Computed values

PBEsol with spin–orbit coupling gives Pd2PtAg (space group Cmmm) a critical temperature for superconductivity with Coulomb parameter μ* = 0.10 of 0.00 K and a critical temperature for superconductivity with Coulomb parameter μ* = 0.16 of 0.00 K.

DFT-r2SCAN gives intermetallic LaPd2Ag (space group Pmmn) a ΔH_f of -0.58 eV atom⁻¹.

DFT-r2SCAN gives Ag2CdZn3Ga2Se8 (space group P1) a K_0 of 59 GPa.

DFT-r2SCAN gives NiCuP (space group F-43m) a G-modulus of 60.2 GPa, a modulus of elasticity of 161 GPa, a Poisson's ratio (μ) of 0.34, a theoretical density of 6.77 g/cm³, a bulk modulus (K) of 164 GPa and a Ranganathan–Ostoja-Starzewski anisotropy index of 0.11.

DFT-r2SCAN predicts that strontium yttrium zinc sulfide (SrY11Zn2S10) (space group P4/nmm) has a theoretical density of 4.73 g/cm³, an E_compound − E_competing phases of 24 meV atom⁻¹, a cohesive energy of 5.27 eV atom⁻¹ and a DOS at E_F of 0.34 per eV per atom.

r2SCAN+U gives MnPdAsO6 (space group C2/c) a mean force-constant self-term for Mn of 213 N/m, a mean force-constant self-term for Pd of 681 N/m, a mean force-constant self-term for As of 482 N/m and a mean force-constant self-term for O of 251 N/m.

DFT-r2SCAN gives Ti3Au2Zn4 (space group C2/m) an absolute local spin moment on Ti including SOC of 0.75 μB.

DFT-HSE06 gives Cs2PtCl2Br2 (space group Pmm2) a K_0 of 9 GPa.

r2SCAN+D4 gives Bi(N3)3 (space group P-1) a net magnetic moment μ of 0.00 Bohr magnetons per atom.

r2SCAN+U predicts that lanthanum copper titanium oxide (La2CuTiO6) (space group P21/c) has a principal EFG component V_zz at the La site of -11.9 ×10²¹ V/m², an asymmetry parameter of the electric field gradient at La of 0.70, an abs(C_Q) for La of 59.3 MHz, a highest pure quadrupole resonance frequency of lanthanum of 12.1 MHz, a principal EFG component V_zz at the Cu site of 23.1 ×10²¹ V/m² and an asymmetry parameter of the electric field gradient at Cu of 0.15.

DFT-r2SCAN gives CdSiN2 (space group I-42d) (+2.4% biaxial strain in the (001) plane) a strain along the (001) plane normal of -3.338 %.

DFT-r2SCAN gives RhP3O9 (space group P-1) an elastic constant C24 of -6.1 GPa, an elastic constant C25 of -13.8 GPa, an elastic constant C26 of 1.8 GPa, an elastic constant C34 of 7.5 GPa, an elastic constant C35 of -15.7 GPa and an elastic constant C36 of -7.6 GPa.